Simulation summary

We ran SevenNet-l3i5+D3(BJ) (machine-learned potential) on SiSe2 (Ibam) and found that its volume of the conventional unit cell is 317.3 Å³ and its number of formula units Z is 4. When Cu2InGaO4 (P2/m) is calculated with r2SCAN, the volume of the conventional unit cell is 98.61 Å³ and the number of atoms in the cell is 8. When SrPdO3 (P6322) is calculated with PBEsol, the volume of the conventional unit cell is 149.4 Å³ and the number of formula units Z is 2. We ran PBEsol on Zr5Mn3 (P4/mmm) and found that its volume of the conventional unit cell (8 atoms) is 136.6 Å³. We ran PBE on AuCo3Sn4 (P2/m) and found that its volume of the conventional unit cell (8 atoms) is 151.8 Å³ and its volume per atom is 18.98 Å³. When KCaLa(O2)F4 (Cm) is calculated with PBEsol, the volume of the conventional unit cell (Z = 2) is 289.1 Å³ and the volume per atom is 16.06 Å³. When Na4BaAs2Se (I4/mcm) is calculated with r2SCAN+rVV10, the volume of the conventional unit cell is 867.2 Å³ and the number of atoms in the cell is 32. We ran r2SCAN on YGe2NbO8 (I-4m2) and found that its volume of the conventional unit cell (Z = 2) is 285.8 Å³. When Mo7Si3 (I4/mmm) is calculated with r2SCAN, the volume of the conventional unit cell is 299.2 Å³ and the number of atoms in the cell is 20. When NiGaSb (R-3m) is calculated with r2SCAN, the volume of the conventional unit cell (hexagonal axes, Z = 6) is 351.4 Å³ and the volume per atom is 19.52 Å³. We ran GFN1-xTB (tight binding) on In2As2AlP5 (R3m) and found that its volume of the conventional unit cell (hexagonal axes, 30 atoms) is 658.9 Å³ and its volume per atom is 21.96 Å³. When Ca4Mg3In (Im-3m) is calculated with r2SCAN, the volume of the conventional unit cell is 481.6 Å³ and the number of formula units Z is 2. When Bi2O2BrI (P4mm) is calculated with MACE-MPA-0+D3(BJ) (machine-learned potential), the volume of the conventional unit cell is 132.0 Å³ and the number of formula units Z is 1. We ran PBEsol on MgS (P42/mnm) and found that its volume of the conventional unit cell is 187.9 Å³ and its number of atoms in the cell is 8. When HgZn4S4Se (R3m) is calculated with PET-OMAD-S (machine-learned potential), the volume of the conventional unit cell (hexagonal axes) is 626.6 Å³ and the number of formula units Z is 3. We ran r2SCAN on AuCu2PSe4 (I-42m) and found that its volume of the conventional unit cell is 345.5 Å³ and its number of atoms in the cell is 16. When Zr3Ir2Cu (P4/mmm) is calculated with SevenNet-0 (machine-learned potential), the volume of the conventional unit cell (6 atoms) is 108.0 Å³. When TaO2I (Cmcm) is calculated with r2SCAN+rVV10, the volume of the conventional unit cell is 332.5 Å³ and the number of atoms in the cell is 16. When HfSiCSn (P3m1) is calculated with HISS, the volume of the conventional unit cell is 74.14 Å³ and the number of formula units Z is 1. We ran SevenNet-0 (machine-learned potential) on O3-type NaCrS2 and found that its volume of the conventional unit cell (hexagonal axes, Z = 3) is 217.7 Å³. When LuSc2N3 (P-3m1) is calculated with HSE06, the volume of the conventional unit cell (6 atoms) is 72.06 Å³. When RhIrAl2 (P4/mmm) is calculated with PBE, the volume of the conventional unit cell is 54.75 Å³ and the number of atoms in the cell is 4. When CsLiFe2Cl6 (P1) is calculated with r2SCAN+U+rVV10, the volume of the conventional unit cell is 280.8 Å³ and the number of atoms in the cell is 10. When Sr2SnSi2 (P2/m) is calculated with vdW-DF3-opt2, the volume of the conventional unit cell is 132.6 Å³ and the number of atoms in the cell is 5.